First-principles data

PBEsol+D3 gives orthorhombic SnCd2O4 a conventional cell volume of 177.9 Å³ and a number of formula units Z of 2.
HSEsol gives La5Si2O12 (space group C2/m) a conventional cell volume (38 atoms) of 530.2 Å³ and a volume per atom of 13.95 Å³.
r2SCAN meta-GGA gives ZrMg6O8 (space group Fm-3m) a conventional cell volume (60 atoms) of 631.2 Å³ and a volume per atom of 10.52 Å³.
OFR2 predicts that AlAgSe2 (space group P63/mmc) has a conventional cell volume of 182.3 Å³ and a number of atoms in the cell of 8.
r2SCAN meta-GGA gives Ag5Y6Sb (space group Immm) a conventional cell volume (Z = 2) of 585.6 Å³.
r²SCAN+rVV10 gives Mo3AuTe3 (space group P63/m) a conventional cell volume of 352.7 Å³, a number of atoms in the cell of 14 and a volume per atom of 25.19 Å³.
rev-vdW-DF2 gives Bi2S2Se (space group R-3m) a conventional cell volume (hexagonal axes) of 406.5 Å³, a number of atoms in the cell of 15 and a volume per atom of 27.10 Å³.
r2SCAN meta-GGA gives ZnNiCoMn (space group F-43m) a conventional cell volume (Z = 4) of 187.4 Å³.
r2SCAN meta-GGA predicts that Co6Ni4Pd3Cu11 (space group P4mm) has a conventional cell volume of 277.7 Å³, a number of atoms in the cell of 24 and a volume per atom of 11.57 Å³.
r²SCAN+rVV10 gives Mg7Nd2 (space group R-3m) a conventional cell volume (hexagonal axes, Z = 6) of 1406 Å³.
DFT (PBEsol) predicts that Zn2CdMgGe2O8 (space group Imm2) has a conventional cell volume (28 atoms) of 311.0 Å³.
PBE+D3(BJ) gives WSSe (space group R3m) a conventional cell volume (hexagonal axes, Z = 3) of 166.6 Å³ and a volume per atom of 18.51 Å³.
PBE+D3(BJ) gives Ti3LiS6 (space group P-3m1) a conventional cell volume of 168.0 Å³ and a number of formula units Z of 1.
PET-OMAD-S (machine-learned potential) predicts that PdAuAgCu (space group P4mm) has a conventional cell volume of 59.36 Å³ and a number of formula units Z of 1.
DFT (PBEsol) gives B2 CsBr a conventional cell volume (Z = 1) of 76.60 Å³.
r2SCAN meta-GGA predicts that SnIn2BaO6 (space group R-3) has a conventional cell volume (hexagonal axes) of 506.0 Å³, a number of atoms in the cell of 30 and a volume per atom of 16.87 Å³.
BEEF-vdW predicts that SnSb4Se7 (space group P-3m1) has a conventional cell volume of 356.0 Å³ and a number of formula units Z of 1.
r²SCAN+rVV10 predicts that Bi4Al2Sr3 (space group C2/c) has a conventional cell volume (36 atoms) of 1232 Å³.
r2SCAN meta-GGA predicts that α-V2Zn2O7 (space group C2/c) has a conventional cell volume of 581.2 Å³, a number of atoms in the cell of 44 and a volume per atom of 13.21 Å³.
DFT (PBEsol) gives Al2In3P5 (space group I-4m2) a conventional cell volume of 464.7 Å³ and a number of atoms in the cell of 20.
DFT (PBEsol) gives TiV2HfSi8 (space group Cm) a conventional cell volume of 332.3 Å³ and a number of atoms in the cell of 24.
DFT (PBE) gives Pt8Dy3Sb4 (space group P-43m) a conventional cell volume of 300.3 Å³ and a number of atoms in the cell of 15.
WC predicts that InCuIrTa (space group F-43m) has a conventional cell volume of 252.3 Å³ and a number of formula units Z of 4.
DFT (PBEsol) gives ZnPt4Hf2Mg (space group R-3m) a conventional cell volume (hexagonal axes) of 393.6 Å³, a number of formula units Z of 3 and a volume per atom of 16.40 Å³.